DFT results

r2SCAN+rVV10 gives cubic C(100) on a pyrochlore La2Sn2O7(100) substrate a minimum interfacial distance of 1.24 Å.
r²SCAN gives Sc6Sb3As2Se (space group C2/m) a bare Drude plasma energy of 3.20 eV, a minimum unscreened ħω_p over polarizations of 3.02 eV, a lowest plasmon energy of 16.65 eV, a solar absorptance α_s (opaque) of 59 %, a visible light transmittance of a 10 nm film of 35 % and a hyperbolic bandwidth of 0.00 eV.